First-principles data

## Ga4OSe4 [Cm, No. 8]
r²SCAN with the gap of HSE06, with independent particles results
optical constant k of the film at 248 nm: 1.46
thin-film refractive index (n) at λ = 248 nm: 3.09

## rutile tin(IV) oxide, complex formed by a N-for-O substitution and a Zn-for-Sn substitution (N_{O}–Zn_{Sn})
PBE0 results
remark: N_O(+4) may not be converged; the host may rearrange around N_O(+4)
Eb (> 0 is attractive) for (N_{O}–Zn_{Sn})^+3 from N_{O}^+4 + Zn_{Sn}^-1: 6.22 eV

## AuRuLa3 [Pnma, No. 62]
r2SCAN results
DOS at EF: 0.68 per eV per atom

## YCuMo2O8 [P1]
r2SCAN results
incompressibility: 92 GPa